Calculations on Ni5Ga3Sn2 (Cmcm) with PBE yield a cell volume of 582.0 Å³, a number of atoms in the cell of 40 and a volume per atom of 14.55 Å³.

With r2SCAN, we obtain for Cs2ZnCl2F3 (Cmmm, no. 65) a unit cell volume of 364.5 Å³ and a number of formula units Z of 2.

Calculations on Ti4TaN4 (I4/m) with MACE-MPA-0 (machine-learned potential) yield a volume of the conventional unit cell of 193.7 Å³ and a number of atoms in the cell of 18.

Calculations on ScIn3O6 (Cm, no. 8) with PBE yield a volume of the unit cell (20 atoms) of 268.3 Å³.

With PBEsol, we obtain for ordered Al0.5Ga0.5As (Cm, no. 8) a unit cell volume (24 atoms) of 547.6 Å³.

With rev-vdW-DF2, we obtain for Y2CBrCl (P1, no. 1) a cell volume V of 339.8 Å³, a number of atoms in the cell of 15 and a volume per atom of 22.65 Å³.

Calculations on Ru4RhAl5 (P4/m, no. 83) with PBEsol yield a unit-cell volume of 131.6 Å³, a number of formula units Z of 1 and a volume per atom of 13.16 Å³.

Calculations on CuRh2Se4 (Fd-3m) with PBEsol yield a conventional cell volume (Z = 8) of 1070 Å³.

Calculations on AgAl3 (R-3m, no. 166) with EAM (force field) yield a unit cell volume (hexagonal axes, Z = 3) of 199.6 Å³.

With r2SCAN, we obtain for Sr2AsCl (P21/c, no. 14) a cell volume V of 487.4 Å³, a number of formula units Z of 4 and a volume per atom of 30.46 Å³.

With r2SCAN, we obtain for sylvite (KCl) a unit cell volume (Z = 4) of 248.7 Å³.

With BEEF-vdW, we obtain for TaCoIr (P63/mmc, no. 194) a unit cell volume (6 atoms) of 85.09 Å³.

Calculations on RbLaAl2As2 (Pm, no. 6) with PBE+D4 yield a conventional cell volume (Z = 1) of 195.5 Å³.

Calculations on Gd24ScGa7O48 (Cm, no. 8) with r2SCAN yield a volume of the conventional unit cell (Z = 2) of 2226 Å³.

Calculations on MoSi2-type Au2Al with r2SCAN yield a unit cell volume of 98.19 Å³ and a number of atoms in the cell of 6.

With r2SCAN+U+rVV10, we obtain for 2H delafossite AuAlO2 a cell volume V (8 atoms) of 88.24 Å³ and a volume per atom of 11.03 Å³.